Computed values

| formula | symmetry | theory | volume of the conventional unit cell [Å³] | number of formula units Z |
|---|---|---|---|---|
| orthorhombic LaTe$_2$S | Cmcm | r2SCAN+rVV10 | 459.0 | 4 |